Simulation summary

N-type carriers in SbO(PO4) (C2/c) was studied in HSE06+SOC, where its peak relaxation-time-normalized power factor at room temperature equals 3.2 ×10¹⁰ W/(m K² s), its peak relaxation-time-normalized power factor at 600 K equals 8.8 ×10¹⁰ W/(m K² s) and its peak relaxation-time-normalized power factor at 900 K equals 16 ×10¹⁰ W/(m K² s).
Within HSE06+SOC, n-type carriers in Na2Zn2O3 (P2_1/c) is found to have a peak relaxation-time-normalized power factor at room temperature of 2.3 ×10¹⁰ W/(m K² s), a peak relaxation-time-normalized power factor at 600 K of 6.3 ×10¹⁰ W/(m K² s) and a peak relaxation-time-normalized power factor at 900 K of 12 ×10¹⁰ W/(m K² s).
Within HSE06+SOC, n-type carriers in Al5P3S3 (Pmm2) is found to have a peak thermoelectric power factor per relaxation time at room temperature for a thermopower magnitude of 100 μV/K or more of 7.1 ×10¹⁰ W/(m K² s).
N-type carriers in Sr2Mg3H10 (C2/m) was studied in HSE06+SOC, where its peak relaxation-time-normalized power factor at room temperature equals 7.1 ×10¹⁰ W/(m K² s), its peak relaxation-time-normalized power factor at 600 K equals 16 ×10¹⁰ W/(m K² s) and its peak relaxation-time-normalized power factor at 900 K equals 26 ×10¹⁰ W/(m K² s).
Within r2SCAN+SOC, n-type carriers in SiAsSe3 (R-3) is found to have a peak relaxation-time-normalized power factor at room temperature of 18 ×10¹⁰ W/(m K² s), a peak relaxation-time-normalized power factor at 600 K of 40 ×10¹⁰ W/(m K² s) and a peak relaxation-time-normalized power factor at 900 K of 54 ×10¹⁰ W/(m K² s).
Within HSE06+SOC, n-type carriers in β-Ga2Se3 (Cc) is found to have a peak relaxation-time-normalized power factor at room temperature of 6.2 ×10¹⁰ W/(m K² s), a peak relaxation-time-normalized power factor at 600 K of 19 ×10¹⁰ W/(m K² s) and a peak relaxation-time-normalized power factor at 900 K of 35 ×10¹⁰ W/(m K² s).
Within hybrid DFT (HSE06), n-type carriers in HoN (Fm-3m) is found to have a peak relaxation-time-normalized power factor at room temperature of 9.0 ×10¹⁰ W/(m K² s), a peak relaxation-time-normalized power factor at 600 K of 24 ×10¹⁰ W/(m K² s) and a peak relaxation-time-normalized power factor at 900 K of 43 ×10¹⁰ W/(m K² s).
Within r2SCAN+SOC, n-type carriers in Y2O2(O2) (C2/m) is found to have a peak relaxation-time-normalized power factor at room temperature of 23 ×10¹⁰ W/(m K² s), a peak relaxation-time-normalized power factor at 600 K of 44 ×10¹⁰ W/(m K² s) and a peak relaxation-time-normalized power factor at 900 K of 50 ×10¹⁰ W/(m K² s).
Within HSE06+SOC, n-type carriers in In2Te5(I) is found to have a peak relaxation-time-normalized power factor at room temperature of 5.4 ×10¹⁰ W/(m K² s), a peak relaxation-time-normalized power factor at 600 K of 14 ×10¹⁰ W/(m K² s) and a peak relaxation-time-normalized power factor at 900 K of 21 ×10¹⁰ W/(m K² s).
Within HSE06+SOC, n-type carriers in MgSiAsP (I2_12_12_1) is found to have a peak relaxation-time-normalized power factor at room temperature of 4.7 ×10¹⁰ W/(m K² s), a peak relaxation-time-normalized power factor at 600 K of 16 ×10¹⁰ W/(m K² s) and a peak relaxation-time-normalized power factor at 900 K of 34 ×10¹⁰ W/(m K² s).
Within HSE06+SOC, mobile holes (h⁺) in RbSn2Br5 (I4/mcm) is found to have a peak relaxation-time-normalized power factor at room temperature of 13 ×10¹⁰ W/(m K² s), a peak relaxation-time-normalized power factor at 600 K of 21 ×10¹⁰ W/(m K² s) and a peak relaxation-time-normalized power factor at 900 K of 23 ×10¹⁰ W/(m K² s).
Within HSE06+SOC, n-type carriers in Na2TiOS2 (P2_1/c) (remark: The electrons are so heavy that they may hop rather than move in bands, which the calculation assumes) is found to have a peak relaxation-time-normalized power factor at room temperature of 9.6 ×10¹⁰ W/(m K² s), a peak relaxation-time-normalized power factor at 600 K of 14 ×10¹⁰ W/(m K² s) and a peak relaxation-time-normalized power factor at 900 K of 14 ×10¹⁰ W/(m K² s).
Within r2SCAN+SOC, n-type carriers in PdSnS3 (C2/m) is found to have a peak relaxation-time-normalized power factor at room temperature of 6.7 ×10¹⁰ W/(m K² s), a peak relaxation-time-normalized power factor at 600 K of 22 ×10¹⁰ W/(m K² s) and a peak relaxation-time-normalized power factor at 900 K of 39 ×10¹⁰ W/(m K² s).
Within r2SCAN+SOC, electrons in Ag5ScF8 (C2) is found to have a peak relaxation-time-normalized power factor at room temperature of 3.1 ×10¹⁰ W/(m K² s), a peak relaxation-time-normalized power factor at 600 K of 8.6 ×10¹⁰ W/(m K² s) and a peak relaxation-time-normalized power factor at 900 K of 15 ×10¹⁰ W/(m K² s).
N-type carriers in TlAlCl4 (Pnma) was studied in HSE06+SOC, where its peak relaxation-time-normalized power factor at room temperature equals 12 ×10¹⁰ W/(m K² s), its peak relaxation-time-normalized power factor at 600 K equals 13 ×10¹⁰ W/(m K² s) and its peak relaxation-time-normalized power factor at 900 K equals 12 ×10¹⁰ W/(m K² s).
Within HSE06+SOC, mobile holes (h⁺) in Sn2Nb2O7 (C2/m) is found to have a peak relaxation-time-normalized power factor at room temperature of 6.3 ×10¹⁰ W/(m K² s), a peak relaxation-time-normalized power factor at 600 K of 17 ×10¹⁰ W/(m K² s) and a peak relaxation-time-normalized power factor at 900 K of 29 ×10¹⁰ W/(m K² s).
Holes in PbS2 (Pa-3) was studied in r2SCAN+SOC (remark: The undoped crystal's own electrons and holes change the coefficient by 10 μV/K or more up to 10¹⁹ per cm³ at 900 K, and the second set's often at heavier doping and lower temperature too. Those values hang on the gap, and on giving electrons and holes the same relaxation time. r2SCAN usually makes a gap too narrow. HSE06 gives these bands a gap of 1.00 eV), where its peak relaxation-time-normalized power factor at room temperature equals 6.0 ×10¹⁰ W/(m K² s), its peak relaxation-time-normalized power factor at 600 K equals 17 ×10¹⁰ W/(m K² s) and its peak relaxation-time-normalized power factor at 900 K equals 31 ×10¹⁰ W/(m K² s).
Holes in HgTiO3 (R-3c) was studied in HSE06+SOC, where its peak relaxation-time-normalized power factor at room temperature equals 10 ×10¹⁰ W/(m K² s), its peak relaxation-time-normalized power factor at 600 K equals 29 ×10¹⁰ W/(m K² s) and its peak relaxation-time-normalized power factor at 900 K equals 43 ×10¹⁰ W/(m K² s).
Mobile holes (h⁺) in CaAlO(BO3) (Ccc2) was studied in r2SCAN+SOC (remark: The holes are so heavy that they may hop rather than move in bands, which the calculation assumes), where its peak relaxation-time-normalized power factor at room temperature equals 3.2 ×10¹⁰ W/(m K² s), its peak relaxation-time-normalized power factor at 600 K equals 4.8 ×10¹⁰ W/(m K² s) and its peak relaxation-time-normalized power factor at 900 K equals 5.8 ×10¹⁰ W/(m K² s).
Within r2SCAN+SOC, mobile holes (h⁺) in SrMgH4 (Cmc2_1) is found to have a peak relaxation-time-normalized power factor at room temperature of 7.6 ×10¹⁰ W/(m K² s), a peak relaxation-time-normalized power factor at 600 K of 20 ×10¹⁰ W/(m K² s) and a peak relaxation-time-normalized power factor at 900 K of 34 ×10¹⁰ W/(m K² s).
Within r2SCAN+SOC, holes in BiInO3 (Pcca) is found to have a peak relaxation-time-normalized power factor at room temperature of 20 ×10¹⁰ W/(m K² s), a peak relaxation-time-normalized power factor at 600 K of 32 ×10¹⁰ W/(m K² s) and a peak relaxation-time-normalized power factor at 900 K of 36 ×10¹⁰ W/(m K² s).
Within r2SCAN+SOC, n-type carriers in hexagonal ZrO (remark: The undoped crystal's own electrons and holes change the coefficient by 10 μV/K or more up to 10²⁰ per cm³ at 300 K, up to 10²⁰ at 600 K and up to 10²⁰ at 900 K, and the second set's often at heavier doping and lower temperature too. Those values, of which some even have their sign reversed, hang on the overlap, and on giving electrons and holes the same relaxation time. r2SCAN can close a real gap. HSE06 gives these bands no gap) is found to have a peak relaxation-time-normalized power factor at room temperature of 8.7 ×10¹⁰ W/(m K² s), a peak relaxation-time-normalized power factor at 600 K of 19 ×10¹⁰ W/(m K² s) and a peak relaxation-time-normalized power factor at 900 K of 26 ×10¹⁰ W/(m K² s).
N-type carriers in CdI2-type MgI2 was studied in HSE06+SOC, where its peak relaxation-time-normalized power factor at room temperature equals 21 ×10¹⁰ W/(m K² s), its peak relaxation-time-normalized power factor at 600 K equals 49 ×10¹⁰ W/(m K² s) and its peak relaxation-time-normalized power factor at 900 K equals 76 ×10¹⁰ W/(m K² s).
Within r2SCAN+SOC, holes in Ba2Ca2P2Se (I4/mmm) (remark: The undoped crystal's own electrons and holes change the coefficient by 10 μV/K or more up to 10¹⁸ per cm³ at 600 K and up to 10¹⁹ at 900 K, and the second set's often at heavier doping and lower temperature too. Those values, of which some even have their sign reversed, hang on the gap, and on giving electrons and holes the same relaxation time. r2SCAN usually makes a gap too narrow. HSE06 gives these bands a gap of 1.00 eV) is found to have a peak relaxation-time-normalized power factor at room temperature of 8.8 ×10¹⁰ W/(m K² s), a peak relaxation-time-normalized power factor at 600 K of 16 ×10¹⁰ W/(m K² s) and a peak relaxation-time-normalized power factor at 900 K of 23 ×10¹⁰ W/(m K² s).
Electrons in LaAl3(BO3)4 (R32) was studied in HSE06+SOC, where its peak relaxation-time-normalized power factor at room temperature equals 11 ×10¹⁰ W/(m K² s), its peak relaxation-time-normalized power factor at 600 K equals 23 ×10¹⁰ W/(m K² s) and its peak relaxation-time-normalized power factor at 900 K equals 27 ×10¹⁰ W/(m K² s).
Within r2SCAN+SOC, mobile holes (h⁺) in NbO2 (C2/m) (remark: The undoped crystal's own electrons and holes change the coefficient by 10 μV/K or more up to 10²¹ per cm³ at 300 K, up to 10²¹ at 600 K and up to 10²¹ at 900 K, and the second set's often at heavier doping and lower temperature too. Those values, of which some even have their sign reversed, hang on the overlap, and on giving electrons and holes the same relaxation time. r2SCAN can close a real gap. HSE06 gives these bands a gap of 0.33 eV) is found to have a peak relaxation-time-normalized power factor at room temperature of 11 ×10¹⁰ W/(m K² s), a peak relaxation-time-normalized power factor at 600 K of 4.1 ×10¹⁰ W/(m K² s) and a peak relaxation-time-normalized power factor at 900 K of 0.00022 ×10¹⁰ W/(m K² s).
Mobile holes (h⁺) in AgIn3P2Te2 (P-4m2) was studied in HSE06+SOC, where its peak thermoelectric power factor per relaxation time at room temperature for a thermopower magnitude of 100 μV/K or more equals 23 ×10¹⁰ W/(m K² s).
Mobile holes (h⁺) in α-Hg2MoO4 (C2/c) was studied in HSE06+SOC, where its peak relaxation-time-normalized power factor at room temperature equals 12 ×10¹⁰ W/(m K² s), its peak relaxation-time-normalized power factor at 600 K equals 29 ×10¹⁰ W/(m K² s) and its peak relaxation-time-normalized power factor at 900 K equals 39 ×10¹⁰ W/(m K² s).
Within r2SCAN+SOC, electrons in HfZrO4 (P21/c) is found to have a peak relaxation-time-normalized power factor at room temperature of 29 ×10¹⁰ W/(m K² s), a peak relaxation-time-normalized power factor at 600 K of 77 ×10¹⁰ W/(m K² s) and a peak relaxation-time-normalized power factor at 900 K of 110 ×10¹⁰ W/(m K² s).
Holes in ZrTi2Ni9 (R-3m) was studied in r2SCAN+SOC (remark: The undoped crystal's own electrons and holes change the coefficient by 10 μV/K or more up to 10²¹ per cm³ at 300 K, up to 10²¹ at 600 K and up to 10²¹ at 900 K, and the second set's often at heavier doping and lower temperature too. Those values, of which some even have their sign reversed, hang on the overlap, and on giving electrons and holes the same relaxation time. HSE06 gives these bands no gap), where its peak relaxation-time-normalized power factor at room temperature equals 0.15 ×10¹⁰ W/(m K² s), its peak relaxation-time-normalized power factor at 600 K equals 1.9 ×10¹⁰ W/(m K² s) and its peak relaxation-time-normalized power factor at 900 K equals 3.6 ×10¹⁰ W/(m K² s).
Holes in AgInSeS (Cc) was studied in r2SCAN+SOC (remark: The undoped crystal's own electrons and holes change the coefficient by 10 μV/K or more up to 10¹⁹ per cm³ at 900 K, and the second set's often at heavier doping and lower temperature too. Those values, of which some even have their sign reversed, hang on the gap, and on giving electrons and holes the same relaxation time. r2SCAN usually makes a gap too narrow. HSE06 gives these bands a gap of 1.22 eV), where its peak relaxation-time-normalized power factor at room temperature equals 10 ×10¹⁰ W/(m K² s), its peak relaxation-time-normalized power factor at 600 K equals 31 ×10¹⁰ W/(m K² s) and its peak relaxation-time-normalized power factor at 900 K equals 49 ×10¹⁰ W/(m K² s).
Holes in Li2BeSiO4 (Pc) was studied in r2SCAN+SOC, where its peak relaxation-time-normalized power factor at room temperature equals 12 ×10¹⁰ W/(m K² s), its peak relaxation-time-normalized power factor at 600 K equals 23 ×10¹⁰ W/(m K² s) and its peak relaxation-time-normalized power factor at 900 K equals 24 ×10¹⁰ W/(m K² s).